Simulation summary

r²SCAN predicts that Ga12Co6Ba (space group R-3m) has a distance to the convex hull of 92 meV atom⁻¹, a cohesion energy of 3.58 eV/atom, a density of states at the Fermi energy of 0.47 per eV per atom, a bare linear specific-heat coefficient γb of 21.1 mJ/(mol K²) and a mass per unit volume of 7.50 g/cm3.
r²SCAN predicts that PdYSr2O6 (space group P21/c) has a distance to the convex hull of 56 meV atom⁻¹, a cohesion energy of 5.25 eV/atom, a density of states at the Fermi energy of 0.53 per eV per atom, a bare linear specific-heat coefficient γb of 12.5 mJ/(mol K²) and a mass per unit volume of 5.66 g/cm3.
r²SCAN gives GaZnMn2 (space group P4/mmm) a distance to the convex hull of 0.0 meV atom⁻¹, a cohesion energy of 2.88 eV/atom, a density of states at the Fermi energy of 0.40 per eV per atom, a bare linear specific-heat coefficient γb of 3.72 mJ/(mol K²) and a mass per unit volume of 7.14 g/cm3.
r²SCAN gives Mg2HfAl5 (space group I4/mmm) a distance to the convex hull of 46 meV atom⁻¹, a cohesion energy of 3.65 eV/atom, a density of states at the Fermi energy of 0.34 per eV per atom, a bare linear specific-heat coefficient γb of 6.40 mJ/(mol K²), a mass per unit volume of 4.25 g/cm3 and a ΔEf with SOC of -0.181 eV/atom.
r²SCAN predicts that TiPbS2 (space group R-3m) has a distance to the convex hull of 4 meV atom⁻¹, a cohesion energy of 4.54 eV/atom, a density of states at the Fermi energy of 0.55 per eV per atom, a bare linear specific-heat coefficient γb of 5.16 mJ/(mol K²), a mass per unit volume of 5.92 g/cm3 and a ΔEf with SOC of -1.177 eV/atom.
r²SCAN gives Pt5Pd2Si3 (space group Cmc21) a distance to the convex hull of 58 meV atom⁻¹, a cohesion energy of 5.71 eV/atom, a density of states at the Fermi energy of 0.38 per eV per atom, a bare linear specific-heat coefficient γb of 9.0 mJ/(mol K²), a mass per unit volume of 14.3 g/cm3 and a ΔEf with SOC of -0.619 eV/atom.
r²SCAN predicts that ScCu2In (space group P63/mmc) has a distance to the convex hull of 73 meV atom⁻¹, a cohesion energy of 3.85 eV/atom, a density of states at the Fermi energy of 0.35 per eV per atom, a bare linear specific-heat coefficient γb of 3.28 mJ/(mol K²) and a mass per unit volume of 7.17 g/cm3.
r²SCAN predicts that La4IrIn (space group C2/c) has a distance to the convex hull of 64 meV atom⁻¹, a cohesion energy of 4.75 eV/atom, a density of states at the Fermi energy of 0.74 per eV per atom, a bare linear specific-heat coefficient γb of 10.50 mJ/(mol K²), a mass per unit volume of 7.56 g/cm3 and a ΔEf with SOC of -0.542 eV/atom.
r²SCAN gives Sn2Al3AuLa3 (space group P-62m) a distance to the convex hull of 113 meV atom⁻¹, a cohesion energy of 4.31 eV/atom, a density of states at the Fermi energy of 0.48 per eV per atom, a bare linear specific-heat coefficient γb of 10.17 mJ/(mol K²), a mass per unit volume of 6.74 g/cm3 and a ΔEf with SOC of -0.707 eV/atom.
r²SCAN gives AuPd2V (space group Pmmm) a distance to the convex hull of 0.0 meV atom⁻¹, a cohesion energy of 4.33 eV/atom, a density of states at the Fermi energy of 0.54 per eV per atom, a bare linear specific-heat coefficient γb of 5.08 mJ/(mol K²), a mass per unit volume of 12.49 g/cm3 and a ΔEf with SOC of -0.258 eV/atom.
r²SCAN predicts that InCu2SeS2 (space group Cc) has a distance to the convex hull of 3 meV atom⁻¹, a cohesion energy of 3.61 eV/atom, a density of states at the Fermi energy of 0.51 per eV per atom, a bare linear specific-heat coefficient γb of 7.20 mJ/(mol K²) and a mass per unit volume of 5.11 g/cm3.
r²SCAN gives Hf2PaNa3Se6 (space group C2/m) a distance to the convex hull of 65 meV atom⁻¹, a cohesion energy of 4.58 eV/atom, a density of states at the Fermi energy of 0.32 per eV per atom, a bare linear specific-heat coefficient γb of 9.1 mJ/(mol K²), a mass per unit volume of 6.69 g/cm3 and a ΔEf with SOC of -1.453 eV/atom.
r²SCAN predicts that Al3Ru4Fe (space group P4/mmm) has a distance to the convex hull of 0.0 meV atom⁻¹, a cohesion energy of 5.64 eV/atom, a density of states at the Fermi energy of 0.63 per eV per atom, a bare linear specific-heat coefficient γb of 11.84 mJ/(mol K²) and a mass per unit volume of 8.55 g/cm3.
r²SCAN predicts that Hf6CuAs2 (space group P-62m) has a distance to the convex hull of 16 meV atom⁻¹, a cohesion energy of 5.96 eV/atom, a density of states at the Fermi energy of 0.67 per eV per atom, a bare linear specific-heat coefficient γb of 14.13 mJ/(mol K²), a mass per unit volume of 12.51 g/cm3 and a ΔEf with SOC of -0.648 eV/atom.
r²SCAN gives Y2La3 (space group P-3m1) a distance to the convex hull of 21 meV atom⁻¹, a cohesion energy of 3.99 eV/atom, a density of states at the Fermi energy of 1.09 per eV per atom, a bare linear specific-heat coefficient γb of 12.85 mJ/(mol K²) and a mass per unit volume of 5.50 g/cm3.
r²SCAN predicts that La2Rh12Si7 (space group P-6) has a distance to the convex hull of 0.0 meV atom⁻¹, a cohesion energy of 6.03 eV/atom, a density of states at the Fermi energy of 0.33 per eV per atom, a bare linear specific-heat coefficient γb of 16.2 mJ/(mol K²) and a mass per unit volume of 8.92 g/cm3.
r²SCAN gives Ru2TlO8 (space group C2/m) a distance to the convex hull of 92 meV atom⁻¹, a cohesion energy of 4.16 eV/atom, a density of states at the Fermi energy of 0.60 per eV per atom, a bare linear specific-heat coefficient γb of 15.5 mJ/(mol K²), a mass per unit volume of 4.74 g/cm3 and a ΔEf with SOC of -0.744 eV/atom.
r²SCAN predicts that Al3Ga2Mg (space group C2/m) has a distance to the convex hull of 98 meV atom⁻¹, a cohesion energy of 3.00 eV/atom, a density of states at the Fermi energy of 0.37 per eV per atom, a bare linear specific-heat coefficient γb of 5.22 mJ/(mol K²) and a mass per unit volume of 3.90 g/cm3.
r²SCAN gives TlPd3H (space group Pm-3m) a distance to the convex hull of 0.0 meV atom⁻¹, a cohesion energy of 3.63 eV/atom, a density of states at the Fermi energy of 0.08 per eV per atom, a bare linear specific-heat coefficient γb of 0.95 mJ/(mol K²), a mass per unit volume of 12.72 g/cm3 and a ΔEf with SOC of -0.283 eV/atom.
r²SCAN predicts that BiMgO3 (space group Pnma) has a distance to the convex hull of 86 meV atom⁻¹, a cohesion energy of 4.27 eV/atom, a density of states at the Fermi energy of 0.24 per eV per atom, a bare linear specific-heat coefficient γb of 2.90 mJ/(mol K²), a mass per unit volume of 7.86 g/cm3 and a ΔEf with SOC of -1.673 eV/atom.
r2SCAN+rVV10 predicts that AuBa2Sb2 (space group C2/m) has a distance to the convex hull of 52 meV atom⁻¹, a cohesion energy of 3.84 eV/atom, a density of states at the Fermi energy of 0.05 per eV per atom, a bare linear specific-heat coefficient γb of 0.60 mJ/(mol K²), a mass per unit volume of 6.95 g/cm3 and a ΔEf with SOC of -1.076 eV/atom.
r²SCAN predicts that Mg2PdAu6 (space group C2/m) has a distance to the convex hull of 29 meV atom⁻¹, a cohesion energy of 3.51 eV/atom, a density of states at the Fermi energy of 0.29 per eV per atom, a bare linear specific-heat coefficient γb of 6.21 mJ/(mol K²), a mass per unit volume of 14.49 g/cm3 and a ΔEf with SOC of -0.399 eV/atom.
r²SCAN gives Sr2Ni3CuSn4 (space group P-4m2) a distance to the convex hull of 34 meV atom⁻¹, a cohesion energy of 3.84 eV/atom, a density of states at the Fermi energy of 0.49 per eV per atom, a bare linear specific-heat coefficient γb of 11.6 mJ/(mol K²), a mass per unit volume of 7.04 g/cm3 and a ΔEf with SOC of -0.392 eV/atom.
r²SCAN predicts that Ga2CoHf (space group I4mm) has a distance to the convex hull of 0.0 meV atom⁻¹, a cohesion energy of 4.67 eV/atom, a density of states at the Fermi energy of 0.41 per eV per atom, a bare linear specific-heat coefficient γb of 3.84 mJ/(mol K²), a mass per unit volume of 10.54 g/cm3 and a ΔEf with SOC of -0.479 eV/atom.